crystal	space group	case	theory	remark	result	observed
CaCdAsH	P6_3mc	uniaxial strain ε = +1.5% along [11-20]	MACE-MPA-0 (machine-learned potential)	-	strain energy 0.968 meV/atom; σ_uniaxial (tensile > 0) 1.008 GPa	-
PtAuBi6	R-3	-	r2SCAN+rVV10	-	unscreened intraband plasma energy 4.98 eV; unscreened plasma energy (minimum over polarisation directions) 4.93 eV; energy of the lowest plasmon mode 14.93 eV; Q_LSP (−ε′/ε″) at 633 nm 0.83; fraction of incident sunlight absorbed by an opaque specimen 25 %; visible light transmission (VLT) through a 10 nm film 18 %	-
CaY2ZrO6	R3	-	DFT-r2SCAN	-	F_vib(50 K) 60 meV/atom; F_vib(100 K) 59 meV/atom; F_vib(200 K) 50 meV/atom; F_vib(298 K) 34 meV/atom; F_vib(600 K) -55 meV/atom; F_vib(1000 K) -228 meV/atom	-
Heusler Rh2MnSn	-	-	r2SCAN with spin–orbit coupling	-	spin contribution to the magnetization 0.95 T	saturation moment per atom 0.775 μB (L2_1)
elpasolite Cs2AgInCl6	-	-	DFT-PBEsol	doubtful	static dielectric constant κ 10	-
CaLa2BiN	P4/mmm	-	r2SCAN+rVV10	-	λ at the reflectance dip 600 nm; reflectivity at the bottom of the spectral dip 12 %	-
Mg2Ge3O8	C2/m	-	Boltzmann equation in r2SCAN	-	relative coherence contribution to the lattice thermal conductivity at 300 K (BTE, r2SCAN) 2.52 %; ratio of maximum to minimum directional lattice thermal conductivity at 300 K from the Boltzmann transport equation with the r2SCAN functional 1.73; lattice thermal conductivity along the least conductive direction at 300 K (BTE, r2SCAN) 14.25 W/mK; mean fractional phonon linewidth ⟨Γ/ω⟩ at T = 300 K from r²SCAN 1.4 %; avg. lattice thermal conductivity (LTC) at 300 K with the r2SCAN meta-GGA 19.14 W/mK	-
(114)-oriented CaCo2Pt10Sn3 surface	P4/mmm	-	DFT-r2SCAN	on (114), O next to Ca, H to Pt	ΔE‡_diss(H2O*, r²SCAN) 0.56 eV; ETS(H2O dissociation, r²SCAN) -0.26 eV	-